Computed values

Formula, Space group, System, Method, Remark, Result
tetragonal Nb2VRu3, P4/mmm, -, r2SCAN, -, bare intraband plasma frequency ħω_p 4.82 eV; smallest principal Drude plasma energy ħω_p 3.45 eV; position of the lowest plasmon resonance 10.49 eV; opaque-surface solar absorptance α_sol 35 %; luminous transmittance T_lum for a 10 nm thin film 11 %; width of the energy range where the principal components of Re ε differ in sign 0.00 eV
tetragonal Ta5W4(301) surface, I4/mmm, -, r2SCAN, -, surface formation energy 2.99 J/m^2
trigonal Pr2O2(CN2), P-3m1, for T = 300 K, r2SCAN, -, median mean free path (MFP) of heat-conducting phonons 30 nm; median group velocity of heat-carrying phonons 2.8 km s⁻¹; τ_median of heat-conducting phonons 11 ps
chalcopyrite CdSnSb2(213) surface, -, -, r²SCAN+rVV10, -, surface formation energy 0.61 J/m^2
AlIn2Se2S2, C2/m, -, r2SCAN, -, average distance between In and its 6 nearest neighbours 2.752 Å; average distance between Al and its 6 nearest neighbours 2.556 Å
MgCdTe2, P3m1, "Li on Cd's site, in the growth that favours it most", r²SCAN+rVV10 with HSE06 band edges, further charges may be stable, "E_f(q = +1, EF = E_VBM) 1.10 eV; E_f(q = 0, EF = E_VBM) 1.07 eV; E_f(q = -1, EF = E_VBM) 1.30 eV"
cubic PtPb2, Fm-3m, -, r2SCAN, -, D_calc 13.13 g/cm3; avg. NN distance rNN 2.926 Å; lattice constant a 6.756 Å; average distance from the Pb site to its 4 nearest neighbors 2.926 Å
orthorhombic ScFeSi2, Pbam, -, r2SCAN, -, elastic constant C11 218 GPa; elastic constant C12 55.8 GPa; elastic constant C13 55.1 GPa; elastic constant C22 259 GPa; elastic constant C23 59.5 GPa; elastic constant C33 316 GPa